First-principles data

Formula	Space group	Method	Result
MgNi$_3$P$_2$	C2/m, No. 12	DFT-r2SCAN	shear modulus 65 GPa; Young modulus 171 GPa
Ba$_3$Pt$_2$Zn$_2$As$_4$	P$\bar{3}$m1, No. 164	DFT-r2SCAN	shear modulus 32 GPa; Young modulus 84 GPa
YScRh$_4$	F$\bar{4}$3m, No. 216	DFT-r2SCAN	shear modulus 70.3 GPa; Young modulus 186 GPa; Poisson coefficient 0.32; density ρ 8.94 g/cm³; bulk modulus −V(∂P/∂V) 177 GPa; A^U 0.35
Rb$_3$KAg$_2$Sb$_2$	Pm, No. 6	r2SCAN+rVV10	shear modulus 8.5 GPa; Young modulus 22.3 GPa; Poisson coefficient 0.31; density ρ 4.35 g/cm³; bulk modulus −V(∂P/∂V) 19.3 GPa; A^U 2.2
tetragonal SrRhZnSn2	P4/nmm	DFT-r2SCAN	shear modulus 21.4 GPa; Young modulus 58.4 GPa; Poisson coefficient 0.36; density ρ 7.04 g/cm³; bulk modulus −V(∂P/∂V) 71.0 GPa; A^U 0.33
ordered Zr$_{0.5}$Ti$_{0.5}$N	R$\bar{3}$m, No. 166	DFT-r2SCAN	shear modulus 167 GPa; Young modulus 415 GPa; Poisson coefficient 0.24; density ρ 6.43 g/cm³; bulk modulus −V(∂P/∂V) 270 GPa; A^U 0.22
Y$_3$Ni$_2$B$_2$N$_3$	I4/mmm, No. 139	DFT-r2SCAN	shear modulus 117 GPa; Young modulus 291 GPa; Poisson coefficient 0.24; density ρ 6.18 g/cm³; bulk modulus −V(∂P/∂V) 188 GPa; A^U 0.22
VMnH$_4$	I4$_1$/amd, No. 141	DFT-r2SCAN	shear modulus 57 GPa; Young modulus 145 GPa